DFT results

r2SCAN meta-GGA gives Ag5Cu4 (space group Fmmm) a unit cell volume of 529.2 Å³ and a number of atoms in the cell of 36. r²SCAN+U predicts that CsMnVO4 (space group R-3m) has a unit cell volume (hexagonal axes, 42 atoms) of 856.4 Å³. r2SCAN meta-GGA predicts that HgCdTe2 (space group P3m1) has a unit cell volume (4 atoms) of 141.6 Å³. r2SCAN meta-GGA predicts that CaGeO3 (calcium metagermanate) (space group C2/c) has a unit cell volume (40 atoms) of 535.8 Å³. r²SCAN+D3(BJ) predicts that As3PO4F4 (space group P1) has a unit cell volume of 193.4 Å³, a number of atoms in the cell of 12 and a volume per atom of 16.12 Å³. BLYP predicts that 8H-carborundum has a unit cell volume of 172.5 Å³ and a number of formula units Z of 8. DFT (PBEsol) gives NbCo2Ti (space group Fm-3m) a unit cell volume (Z = 4) of 215.0 Å³. DFT-LDA gives MnPtCu2 (space group P4/mmm) a unit cell volume of 49.83 Å³, a number of formula units Z of 1 and a volume per atom of 12.46 Å³.